Na2BrI (space group R-3m) by HSEsol → cell volume (hexagonal axes) 347.6 Å³, number of atoms in the cell 12, volume per atom 28.96 Å³
ordered Cd0.2Zn0.8S (space group R3m, No. 160) by SevenNet-0 (machine-learned potential) → cell volume (hexagonal axes) 640.4 Å³, number of atoms in the cell 30
Al2SrZn2 (space group I4/mmm, No. 139) by r2SCAN+rVV10 → cell volume (10 atoms) 201.2 Å³
BaPbTi2O6 (space group P4/mmm) by GGA-PBEsol → cell volume (Z = 1) 123.5 Å³
TaW (space group Amm2) by EAM (force field) → cell volume 201.5 Å³, number of atoms in the cell 12, volume per atom 16.79 Å³
AuCdCuSiTe4 (space group I-4, No. 82) by PBEsol+D3(BJ) → cell volume (16 atoms) 441.2 Å³
N3Sc2Ti2 (space group C2/m, No. 12) by r2SCAN meta-GGA → cell volume (Z = 2) 167.9 Å³
BeCdP2Se (space group P21/c, No. 14) by GGA-PBE → cell volume (Z = 4) 412.4 Å³
Ta3Ir2PdGaAlIn (space group Pm) by GGA-PBEsol → cell volume 143.4 Å³, number of atoms in the cell 9
Be8HNi8 (space group P4/mmm, No. 123) by r2SCAN meta-GGA → cell volume (17 atoms) 142.3 Å³
EuS4Y3 (space group Pmmm, No. 47) by r2SCAN meta-GGA → cell volume (8 atoms) 175.0 Å³
Pb2SSe (space group R-3m, No. 166) by PET-OMAD-S (machine-learned potential) → cell volume (hexagonal axes) 324.6 Å³, number of formula units Z 3
argyrodite-type Ag8S6Si (space group Pna21, No. 33) by BEEF-vdW (remark: it relaxed far from the starting structure) → cell volume (60 atoms) 1274 Å³
AuTi5 (space group Cmmm, No. 65) by HSE06 hybrid DFT → cell volume 203.0 Å³, number of atoms in the cell 12
BiCa23O32RbZr3 (space group Fmm2, No. 42) by r2SCAN0 → cell volume (Z = 4) 3518 Å³
AsBe (space group F-43m, No. 216) by r2SCAN+rVV10 → cell volume 135.9 Å³, number of formula units Z 4
BrClPd (space group P-1, No. 2) by r2SCAN meta-GGA → cell volume 163.9 Å³, number of atoms in the cell 6, volume per atom 27.32 Å³
LiCu3 (space group Pm-3m) by GGA-PBEsol → cell volume 45.74 Å³, number of atoms in the cell 4, volume per atom 11.43 Å³
B2Pd13Y3 (space group P6/mmm, No. 191) by r2SCAN meta-GGA → cell volume 297.5 Å³, number of atoms in the cell 18
TiCl4 (space group P2/c) by DFT-LDA → cell volume 221.2 Å³, number of atoms in the cell 10
CLi2S3 (space group P21/m, No. 11) by HSE06+D3(BJ) → cell volume 220.8 Å³, number of atoms in the cell 12
ordered Sc3Te0.5Se0.5 (space group Amm2, No. 38) by AM05 → cell volume (16 atoms) 349.3 Å³
CsGaSnTe4 (space group P2, No. 3) by r2SCAN+rVV10 → cell volume (Z = 1) 292.2 Å³
Bi5InLa8 (space group I-4, No. 82) by r2SCAN meta-GGA → cell volume (Z = 2) 973.0 Å³
Ga2InN3 (space group Cm, No. 8) by GFN1-xTB (tight binding) → cell volume (24 atoms) 339.6 Å³
InO3Sc (space group R-3, No. 148) by r2SCAN meta-GGA → cell volume (hexagonal axes) 394.6 Å³, number of atoms in the cell 30, volume per atom 13.15 Å³
Si4TiW2Zr (space group Pm, No. 6) by SevenNet-l3i5 (machine-learned potential) → cell volume 121.0 Å³, number of formula units Z 1
AgFeZn2 (space group R-3m, No. 166) by r2SCAN meta-GGA → cell volume (hexagonal axes, 12 atoms) 171.7 Å³
Co6Ge3Pt2Si (space group P3m1, No. 156) by GGA-PBEsol → cell volume 145.7 Å³, number of atoms in the cell 12
antiperovskite ClNa3O by r2SCAN meta-GGA → cell volume 88.57 Å³, number of formula units Z 1
KMnCuAs2 (space group I-4m2) by r2SCAN meta-GGA → cell volume (Z = 2) 220.4 Å³
V8Ir (space group I4/mmm) by SevenNet-l3i5 (machine-learned potential) → cell volume (Z = 2) 249.2 Å³